First-principles data

Formula & Symmetry & Method & Result \\
\hline
HfSSe & P3m1 & PET-OMat-S+D3(BJ) (machine-learned potential) & unit-cell volume 68.83 Å³; number of formula units Z 1 \\
ZrPd2Zn2 & P4/mbm, No. 127 & DFT (PBEsol) & unit-cell volume 153.7 Å³; number of formula units Z 2; volume per atom 15.37 Å³ \\
BeCd2Te3 & P3m1, No. 156 & DFT-LDA & unit-cell volume 345.5 Å³; number of formula units Z 2 \\
WIr2 & Cmcm & DFT (r2SCAN) & unit-cell volume 175.6 Å³; number of formula units Z 4; volume per atom 14.63 Å³ \\
Ag2CuAuGa8 & I4/mmm, No. 139 & DFT (PBEsol) & unit-cell volume (Z = 2) 434.6 Å³ \\
TiTa2NbCo8 & P3m1 & MACE-MPA-0 (machine-learned potential) & unit-cell volume (12 atoms) 152.4 Å³ \\
VS & P63/mmc & DFT (r2SCAN) & unit-cell volume (4 atoms) 62.68 Å³ \\
ThFe2 & Fd-3m & DFT (r2SCAN) & unit-cell volume 417.4 Å³; number of formula units Z 8 \\
SnSi2CGe2 & I-4m2 & DFT (PBEsol) & unit-cell volume 225.7 Å³; number of formula units Z 2 \\
cesium hexafluorouranate(V) & R-3, No. 148 & SOGGA & unit-cell volume (hexagonal axes, Z = 3) 466.1 Å³ \\
Sr4N2FBr & C2/m, No. 12 & DFT (PBEsol) & unit-cell volume (16 atoms) 338.0 Å³ \\
Sm2Zr2O5SeS & P4/nmm, No. 129 & DFT (r2SCAN) & unit-cell volume (22 atoms) 385.4 Å³; volume per atom 17.52 Å³ \\
NiSbO(PO4) & P21/c & r²SCAN+U+rVV10 & unit-cell volume (Z = 4) 387.2 Å³ \\
3C-SiC & F-43m & WC & unit-cell volume (Z = 4) 83.27 Å³ \\
PtNi3 & P2/m, No. 10 & MACE-MPA-0 (machine-learned potential) & unit-cell volume 50.08 Å³; number of formula units Z 1; volume per atom 12.52 Å³ \\
CdSnO2 & P4/nmm, No. 129 & DFT-LDA & unit-cell volume (8 atoms) 152.5 Å³; volume per atom 19.07 Å³ \\
orthorhombic CrVO4 & Cmcm & DFT (r2SCAN) & unit-cell volume 274.6 Å³; number of atoms in the cell 24 \\
Mg4ZnO5 & I4/m & DFT (r2SCAN) & unit-cell volume 187.6 Å³; number of formula units Z 2; volume per atom 9.380 Å³ \\
YAuSi & Immm, No. 71 & DFT (r2SCAN) & unit-cell volume 247.2 Å³; number of atoms in the cell 12 \\
AgCu2AsSe2S2 & Fmm2, No. 42 & DFT (PBEsol) & unit-cell volume 660.8 Å³; number of formula units Z 4; volume per atom 20.65 Å³ \\
CrOCl & Pmmn & r²SCAN+rVV10 & unit-cell volume 94.26 Å³; number of formula units Z 2; volume per atom 15.71 Å³ \\
RbLiPbS2 & C2/m, No. 12 & r²SCAN+rVV10 & unit-cell volume 563.2 Å³; number of formula units Z 4 \\
InTe2 & P-3m1, No. 164 & DFT (r2SCAN) & unit-cell volume 91.98 Å³; number of atoms in the cell 3 \\
HfIr6InB & F-43m & DFT (r2SCAN) & unit-cell volume (36 atoms) 523.1 Å³; volume per atom 14.53 Å³ \\